SiO₂ (Fddd) by DFT (PBE) => conventional cell volume 678.4 Å³, number of formula units Z 16
Sn₃SrBaO₈ (Cm) by r2SCAN meta-GGA => volume of the unit cell (26 atoms) 406.8 Å³
WScC₂ (P6₃/mmc) by r2SCAN meta-GGA => unit cell volume 88.56 Å³, number of atoms in the cell 8
Au₃Ag₂MgCa (C2) by HSE12s => unit cell volume (14 atoms) 279.5 Å³, volume per atom 19.97 Å³
GaAlP₂ (P3m1) by r²SCAN+rVV10 => cell volume 80.98 Å³, number of formula units Z 1
MoNbN₂ (P6̄m2) by SevenNet-0 (machine-learned potential) => unit-cell volume (Z = 1) 43.06 Å³
C₁₄H₁₀N₂ (P2₁/c) by r²SCAN+D3(BJ)-ATM => volume of the conventional unit cell 472.4 Å³, number of atoms in the cell 52
Mn₃OF₅ (C2/m) by r²SCAN+U => unit cell volume 450.7 Å³, number of formula units Z 4
Os₂TiHfAs₂ (Amm2) by PET-OMat-S (machine-learned potential) => unit cell volume (36 atoms) 574.8 Å³, volume per atom 15.97 Å³
NbZr₃Hf₂N₆ (P6̄2m) by SCAN => volume of the unit cell (Z = 1) 138.6 Å³
Ca3Pd6Bi5 (Immm) by r2SCAN meta-GGA => unit-cell volume (28 atoms) 639.5 Å³, volume per atom 22.84 Å³
Ni₄Fe₃Nb₂ (C2/m) by DFT (PBEsol) => unit cell volume 214.9 Å³, number of formula units Z 2
VN (R3̄m) by r2SCAN meta-GGA => unit cell volume (hexagonal axes, 42 atoms) 358.7 Å³
KYRuH6 (F-43m) by HSE06 hybrid DFT => unit cell volume 384.5 Å³, number of formula units Z 4
YBa₂AsO₆ (Fm3̄m) by r2SCAN meta-GGA => unit cell volume (40 atoms) 550.7 Å³
MoSeS (P-3m1) by r²SCAN+rVV10 => unit-cell volume (Z = 2) 117.1 Å³
TiSiC₂ (R3m) by DFT-LDA => cell volume V (hexagonal axes) 135.4 Å³, number of formula units Z 3
WP2 (P63/mmc) by r2SCAN meta-GGA => volume of the conventional unit cell (6 atoms) 99.84 Å³
Al₃Sc₃N₂O₆ (C2/m) by r²SCAN+D3(BJ)-ATM => unit cell volume 299.2 Å³, number of formula units Z 2
Bi₂Ca₄S (I4₁/acd) by r²SCAN+rVV10 => volume of the conventional unit cell 1766 Å³, number of atoms in the cell 56, volume per atom 31.54 Å³
Sn5Se7 (C2/m) by r²SCAN+rVV10 => unit cell volume (Z = 2) 641.5 Å³
SiF₄ (Fdd2) by vdW-DF2 => conventional cell volume (40 atoms) 610.1 Å³, volume per atom 15.25 Å³
tetragonal TlSe by PBE+D3 => unit cell volume (16 atoms) 451.2 Å³
PdCaBN (P4/nmm) by DFT (PBEsol) => unit-cell volume (8 atoms) 105.6 Å³
TcAcGe₃ (Pm3̄n) by r2SCAN meta-GGA => conventional cell volume (Z = 8) 828.4 Å³
WNbSe₂Te₂ (P3m1) by rev-vdW-DF2 => unit cell volume (6 atoms) 142.2 Å³
CuAuSb (Pmm2) by DFT (PBEsol) => unit-cell volume 109.9 Å³, number of atoms in the cell 6
CoFe2Pt (P4/mmm) by SevenNet-l3i5 (machine-learned potential) (remark: not the ground state) => unit cell volume 49.82 Å³, number of formula units Z 1
Pb₄CaTe₂Se₃ (Cm) by DFT (PBEsol) => unit cell volume (20 atoms) 600.4 Å³
Hf₃Si₃N₈ (P6̄) by PET-OMAD-S+D3(BJ) (machine-learned potential) => unit cell volume (Z = 1) 184.1 Å³, volume per atom 13.15 Å³
Cu2RhGe (Fmmm) by r2SCAN meta-GGA => volume of the conventional unit cell (Z = 8) 409.6 Å³
ScZr2In (I4/mmm) by DFT (PBEsol) => cell volume V 173.0 Å³, number of formula units Z 2, volume per atom 21.62 Å³